compound; symmetry; functional; separation between the STH level and the top of the valence band [eV]; self-trapped hole (STH) binding energy [eV]
rubidium carbodiimide; C2/m; r2SCAN; 1.15; 0.473